PdGaSi (F-43m) / LDA / volume of the conventional unit cell 192.0 Å³ / number of atoms in the cell 12 / volume per atom 16.00 Å³
ScGaN2 (P3m1, No. 156) / PBE / volume of the conventional unit cell 127.9 Å³ / number of formula units Z 3
zinc-blende CoN / PBE / volume of the conventional unit cell (Z = 4) 76.65 Å³
RaPd2P (P4/nmm, No. 129) / r2SCAN+rVV10 / volume of the conventional unit cell (Z = 2) 189.6 Å³
TaVO4 (P-42_1m, No. 113) / r2SCAN+U / volume of the conventional unit cell 133.1 Å³ / number of formula units Z 2
Yb3Pt2Ga9 (Immm, No. 71) / r2SCAN / volume of the conventional unit cell (28 atoms) 500.9 Å³
Sc6AgIn5 (P2/m, No. 10) / r2SCAN / volume of the conventional unit cell 263.9 Å³ / number of formula units Z 1
α-WO3 (P4/nmm, No. 129) / r2SCAN+rVV10 / volume of the conventional unit cell (Z = 2) 110.7 Å³
AuAgCu2In2 (P-6m2, No. 187) / PBEsol / volume of the conventional unit cell (Z = 1) 102.6 Å³
SrO2 (Cmcm, No. 63) / HSE06 / volume of the conventional unit cell (12 atoms) 208.3 Å³
RbPdVF6 (F-43m, No. 216) / r2SCAN+U / volume of the conventional unit cell 561.2 Å³ / number of formula units Z 4
Y2FeAl4Ge2 (I4/mmm) / SevenNet-0 (machine-learned potential) / volume of the conventional unit cell (18 atoms) 338.7 Å³ / volume per atom 18.82 Å³